Simulation summary

According to r²SCAN + SOC, Cs2Cd2Se2S [No. 12] has a spin-orbit splitting energy Δ0 of the valence band of 0.21 eV, a spin-orbit-induced spin splitting in the valence band of 0.00 meV, a spin-splitting coefficient αVB of 0.00 eV Å, a conduction-band spin splitting Δc of 0.00 meV and a spin-splitting strength α in the conduction band of 0.00 eV Å.
At the r²SCAN + SOC level, Zn3BeTe4 [P-43m] shows a spin-orbit splitting energy Δ0 of the valence band of 0.87 eV, a spin-orbit-induced spin splitting in the valence band of 0.00 meV and a conduction-band spin splitting Δc of 1 meV.
At the r²SCAN + SOC level, Ca5SeS4 [No. 12] shows a spin-orbit splitting energy Δ0 of the valence band of 0.18 eV, a spin-orbit-induced spin splitting in the valence band of 0.00 meV, a spin-splitting coefficient αVB of 0.00 eV Å, a conduction-band spin splitting Δc of 0.00 meV and a spin-splitting strength α in the conduction band of 0.00 eV Å.
According to r²SCAN + SOC, beryllium indium aluminum selenide (BeInAlSe4) [No. 82] has a spin-orbit splitting energy Δ0 of the valence band of 0.37 eV, a spin-orbit-induced spin splitting in the valence band of 0.00 meV, a conduction-band spin splitting Δc of 0.00 meV and a spin-splitting strength α in the conduction band of 0.07 eV Å.